Computed values

At the PBEsol level, HfTiIr2 [Imma] shows a conventional cell volume (16 atoms) of 253.5 Å³ and a volume per atom of 15.84 Å³.

At the r2SCAN level, SrAuAl2Ge [I4mm] shows a conventional cell volume of 208.7 Å³ and a number of atoms in the cell of 10.

At the PBEsol level, Sb7AlN4P4 [P3m1] shows a conventional cell volume of 372.1 Å³ and a number of formula units Z of 1.

At the r2SCAN+U level, Sr3Fe2W2O12 [P-4] shows a conventional cell volume of 240.3 Å³, a number of atoms in the cell of 19 and a volume per atom of 12.65 Å³.

At the r2SCAN+D3 level, orthorhombic YAlO3 shows a conventional cell volume of 201.6 Å³ and a number of formula units Z of 4.

At the r2SCAN level, NiCu2Zn3 [P4/mmm] shows a conventional cell volume of 72.90 Å³, a number of formula units Z of 1 and a volume per atom of 12.15 Å³.

At the PET-OMat-S (machine-learned potential) level, BaCaMn2O6 [Fm-3m] (remark: not the ground state) shows a conventional cell volume of 479.6 Å³ and a number of formula units Z of 4.

According to LDA, Hg4STe3 [R3m] has a conventional cell volume (hexagonal axes) of 756.7 Å³, a number of formula units Z of 3 and a volume per atom of 31.53 Å³.

According to r2SCAN, ordered NaTlSe2.5S0.5 [Cm] (remark: doubtful: it relaxed to a cell whose proportions differ from the given one's by over 8%) has a conventional cell volume of 577.1 Å³ and a number of atoms in the cell of 20.

According to r2SCAN, KBa2Bi2O7 [I4mm] has a conventional cell volume (24 atoms) of 405.8 Å³.

According to PBE, CdSn3S4 [R-3m] has a conventional cell volume (hexagonal axes, Z = 3) of 575.5 Å³.

At the HSE06 level, rutile GeO2 [P42/mnm] shows a conventional cell volume of 55.62 Å³ and a number of atoms in the cell of 6.

According to vdW-DF2, LaFAt2 [R3m] has a conventional cell volume (hexagonal axes) of 436.5 Å³, a number of atoms in the cell of 12 and a volume per atom of 36.38 Å³.

At the r2SCAN level, Ba2Pd2In [Fdd2] shows a conventional cell volume (Z = 8) of 1149 Å³ and a volume per atom of 28.73 Å³.

At the HSE06 level, WSe3O12 [C2] shows a conventional cell volume (32 atoms) of 305.0 Å³ and a volume per atom of 9.531 Å³.

According to SevenNet-l3i5+D3(BJ) (machine-learned potential), ZnCd3Se4 [I-42m] has a conventional cell volume of 390.8 Å³, a number of formula units Z of 2 and a volume per atom of 24.43 Å³.

According to GFN1-xTB (tight binding), InB5As6 [Amm2] (remark: doubtful: it relaxed to a cell whose proportions differ from the given one's by over 8%) has a conventional cell volume (24 atoms) of 419.9 Å³ and a volume per atom of 17.50 Å³.

According to r2SCAN+U, K2NaCuF6 elpasolite has a conventional cell volume (Z = 4) of 548.0 Å³.

At the LDA level, Li2VNbO6 [R-3] shows a conventional cell volume (hexagonal axes, 30 atoms) of 286.0 Å³.

According to r2SCAN, V2Sb [I4/mmm] has a conventional cell volume of 94.03 Å³ and a number of atoms in the cell of 6.

At the r2SCAN level, Li4ZnGa2 [R-3m] shows a conventional cell volume (hexagonal axes) of 308.5 Å³ and a number of formula units Z of 3.

At the r2SCAN level, BaIn2Al2 [P4/nmm] shows a conventional cell volume of 266.7 Å³ and a number of formula units Z of 2.

According to PET-MAD-S 1.6 (machine-learned potential), InGaBi2 [P-4m2] has a conventional cell volume of 140.8 Å³ and a number of formula units Z of 1.

At the HSE06 level, HNiOCl [P63mc] shows a conventional cell volume of 102.3 Å³ and a number of atoms in the cell of 8.

According to HSE06, ZrCdAl2 [P4/mmm] has a conventional cell volume (Z = 1) of 73.50 Å³.

At the PBEsol level, CdZn7O8 [P3m1] shows a conventional cell volume of 196.0 Å³, a number of formula units Z of 1 and a volume per atom of 12.25 Å³.

At the r2SCAN level, ordered Zn0.5Hg0.5GePAs [P1] shows a conventional cell volume of 179.9 Å³ and a number of atoms in the cell of 8.

At the r2SCAN level, Au2CuSn [R3m] shows a conventional cell volume (hexagonal axes) of 227.0 Å³ and a number of formula units Z of 3.

According to r2SCAN, Sc4Zn3In [R-3m] has a conventional cell volume (hexagonal axes, Z = 3) of 467.0 Å³.

At the r2SCAN+rVV10 level, Sr2AuSb [Fm-3m] shows a conventional cell volume of 481.8 Å³, a number of formula units Z of 4 and a volume per atom of 30.11 Å³.

At the PBE+U level, Sr3Fe2MoO9 [C2/m] shows a conventional cell volume of 754.8 Å³ and a number of atoms in the cell of 60.

At the PBE level, Ta2NbCN2 [Imm2] shows a conventional cell volume (Z = 4) of 282.4 Å³ and a volume per atom of 11.77 Å³.